Calculated properties

| crystal | space group | method | remark | net moment [μB/formula unit] |
|---|---|---|---|---|
| LiAuS | Fddd | HSE06+D3 | - | 0.00 |
| CuHf2O5 | Pc | r2SCAN meta-GGA | - | 0.00 |
| Ti2IrO6 | Pmma | r2SCAN meta-GGA | the magnetic order is undecided | 0.37 |
| Co7Pt6 | R-3m | r2SCAN meta-GGA | - | 16.13 |
| RbCu4PoS2 | P4mm | r2SCAN meta-GGA | - | 0.00 |
| Li17Sr2 | R-3m | DFT (PBEsol) | - | 0.00 |
| Zr4AlC3 | P63/mmc | r2SCAN meta-GGA | - | 0.00 |
| antiperovskite Fe3RhN | - | DFT (PBE) | - | 8.76 |
| BiMn2O2(PO4) | Pnma | r2SCAN+U | - | 0.00 |
| Ba2CaAu2 | Immm | DFT (PBE) | - | 0.00 |
| YZr2 | P6/mmm | DFT (PBEsol) | - | 0.00 |
| cesium molybdate (Cs2MoO4) | Fddd | DFT (PBE) | - | 0.00 |
| MgMn4Te5 | I-4 | r2SCAN+rVV10 | - | 0.00 |
| NaY4Th3As6Te2 | R-3m | r2SCAN meta-GGA | - | 0.00 |
| lithium hexafluorogallate (Li3GaF6) | Ia-3 | r2SCAN+rVV10 | - | 0.00 |
| double perovskite Ca2ScNbO6 | - | r2SCANh | - | 0.00 |
| Co3TlInO8 | Cm | HSE06 hybrid DFT | another spin order may be lower | 1.00 |
| RbCu3Te2 | P-3m1 | r2SCAN meta-GGA | - | 0.00 |
| Ti3Pd2PtIn3 | P-62m | BEEF-vdW | another spin order may be lower | 1.92 |
| LiNpO3 | Cmcm | r2SCAN meta-GGA | - | 0.00 |
| Tm3PbC | Pm-3m | DFT-LDA | other calculations of this phase find no net moment | 4.92 |
| Lu10Mn12CuC18 | I-43m | r2SCAN meta-GGA | - | 0.00 |
| Gd3LuAs4 | Pm-3m | r2SCAN meta-GGA | - | 0.00 |
| sodalite-type tetracalcium trialuminate | - | r2SCAN meta-GGA | - | 0.00 |